FeNi2O3 [C2/c] by r2SCAN+U -> mass per unit volume 6.41 g/cc
Sr6CuGa [Amm2] by r2SCAN (remark: elastically unstable) -> mass per unit volume 2.94 g/cc
TiPdCu [I4mm] by r2SCAN -> unscreened intraband plasma energy 3.68 eV, smallest eigenvalue of the unscreened plasma frequency tensor 3.14 eV, energy of the lowest plasmon mode 11.95 eV, interband threshold energy E_ib 0.41 eV, solar absorptance of an opaque sample 50 %, T_vis of a 10 nm film 26 %
LaRhPdSn [P-6m2] by r2SCAN -> free-carrier plasma frequency 4.50 eV, root-mean-square Fermi velocity 5.85 ×10⁵ m/s, resistivity–mean free path product (ρλ) 15.3 ×10⁻¹⁶ Ω m², minimum plasma energy ħω_p 3.02 eV, largest principal plasma frequency 5.08 eV, resistivity–mean free path product along the best axis 12.3 ×10⁻¹⁶ Ω m²